{"formula": "CsVSSe2", "sg": "P-1", "xc": "rSCAN", "remark": "other calculations of this phase find no net moment", "net moment per formula unit [μB]": 1.01}
{"formula": "cubic PdGaSn", "sg": "F-43m", "xc": "r2SCAN meta-GGA", "magnetic moment per formula unit [μB]": 0.00}